First-principles data

Task: estimate the DFT (r2SCAN) result for tetragonal Li₂NiP₂ (space group P4/mbm, #127).
Answer: energy above hull (E_hull) 10 meV atom⁻¹, cohesive energy Ec 3.60 eV per atom, electronic DOS g(EF) 0.29 per eV per atom, bare linear specific-heat coefficient γb 3.45 mJ/(mol K²) and calculated density 3.33 g/cm3

Q: What does r²SCAN+rVV10 give for monoclinic Sn₆PTe₃Se₂ (space group C2/m, #12)?
A: The energy above hull (E_hull) is 46 meV atom⁻¹, the cohesive energy Ec is 3.37 eV per atom, the electronic DOS g(EF) is 0.31 per eV per atom, the bare linear specific-heat coefficient γb is 8.8 mJ/(mol K²), the calculated density is 6.35 g/cm3 and the ΔHf (incl. SOC) is -0.256 eV per atom.

Q: What does DFT (r2SCAN) give for orthorhombic Y₃Mg₄Au₄ (space group Immm, #71)?
A: The energy above hull (E_hull) is 31 meV atom⁻¹, the cohesive energy Ec is 3.68 eV per atom, the electronic DOS g(EF) is 0.71 per eV per atom, the bare linear specific-heat coefficient γb is 18.4 mJ/(mol K²), the calculated density is 7.81 g/cm3 and the ΔHf (incl. SOC) is -0.720 eV per atom.

Q: What does DFT (r2SCAN) give for CaGaAs (space group Pnma)?
A: The energy above hull (E_hull) is 22 meV atom⁻¹, the cohesive energy Ec is 3.53 eV per atom, the electronic DOS g(EF) is 0.08 per eV per atom, the bare linear specific-heat coefficient γb is 0.54 mJ/(mol K²) and the calculated density is 4.38 g/cm3.

Q: What does DFT (r2SCAN) give for orthorhombic CaMgIn (space group Pnma, #62)?
A: The energy above hull (E_hull) is 6 meV atom⁻¹, the cohesive energy Ec is 2.48 eV per atom, the electronic DOS g(EF) is 0.57 per eV per atom, the bare linear specific-heat coefficient γb is 4.05 mJ/(mol K²) and the calculated density is 3.61 g/cm3.

Task: estimate the r²SCAN+rVV10 result for tetragonal SrSbSe₂F (space group P4/nmm, #129).
Answer: energy above hull (E_hull) 0.0 meV atom⁻¹, cohesive energy Ec 4.12 eV per atom, electronic DOS g(EF) 0.005 per eV per atom, bare linear specific-heat coefficient γb 0.065 mJ/(mol K²), calculated density 5.38 g/cm3 and ΔHf (incl. SOC) -1.911 eV per atom

Task: estimate the DFT (r2SCAN) result for monoclinic Y₂MnC₂ (space group C2/m, #12).
Answer: energy above hull (E_hull) 30 meV atom⁻¹, cohesive energy Ec 5.71 eV per atom, electronic DOS g(EF) 0.29 per eV per atom, bare linear specific-heat coefficient γb 3.40 mJ/(mol K²) and calculated density 5.21 g/cm3

Task: estimate the DFT (r2SCAN) result for monoclinic Mg₂Pt₂Ga₃ (space group C2/m, #12).
Answer: energy above hull (E_hull) 5 meV atom⁻¹, cohesive energy Ec 4.02 eV per atom, electronic DOS g(EF) 0.25 per eV per atom, bare linear specific-heat coefficient γb 4.13 mJ/(mol K²), calculated density 9.01 g/cm3 and ΔHf (incl. SOC) -0.680 eV per atom

Task: estimate the DFT (r2SCAN) result for orthorhombic Sc₆Ag₂Al (space group Immm, #71).
Answer: energy above hull (E_hull) 73 meV atom⁻¹, cohesive energy Ec 3.90 eV per atom, electronic DOS g(EF) 0.81 per eV per atom, bare linear specific-heat coefficient γb 17.10 mJ/(mol K²) and calculated density 4.28 g/cm3

Task: estimate the DFT (r2SCAN) result for monoclinic Ba₂Pd₆ZnSn (space group C2/m, #12).
Answer: energy above hull (E_hull) 64 meV atom⁻¹, cohesive energy Ec 3.92 eV per atom, electronic DOS g(EF) 0.29 per eV per atom, bare linear specific-heat coefficient γb 6.8 mJ/(mol K²), calculated density 8.00 g/cm3 and ΔHf (incl. SOC) -0.579 eV per atom

Task: estimate the DFT (r2SCAN) result for monoclinic Ca₃Mg₂Sn₄ (space group C2/m, #12).
Answer: energy above hull (E_hull) 43 meV atom⁻¹, cohesive energy Ec 3.10 eV per atom, electronic DOS g(EF) 0.21 per eV per atom, bare linear specific-heat coefficient γb 4.41 mJ/(mol K²), calculated density 4.22 g/cm3 and ΔHf (incl. SOC) -0.574 eV per atom

Task: estimate the DFT (r2SCAN) result for Hf3Mo2Zn (space group Cmmm).
Answer: energy above hull (E_hull) 81 meV atom⁻¹, cohesive energy Ec 5.41 eV per atom, electronic DOS g(EF) 0.83 per eV per atom, bare linear specific-heat coefficient γb 11.70 mJ/(mol K²), calculated density 12.12 g/cm3 and ΔHf (incl. SOC) -0.108 eV per atom